Simulation summary

Sr11InP9 (space group No. 45) | r²SCAN+rVV10 | unit cell volume (84 atoms): 2276 Å³
Au3CuSn4 (space group No. 12) | PET-OMAD-S (machine-learned potential) | unit cell volume: 343.0 Å³ | number of atoms in the cell: 16
Zr8In2C3N3 (space group P-3m1) | r2SCAN meta-GGA | unit cell volume: 243.8 Å³ | number of atoms in the cell: 16
Bi3IrSi4Te12 (space group No. 146) | r²SCAN+rVV10 | unit cell volume (hexagonal axes): 1903 Å³ | number of formula units Z: 3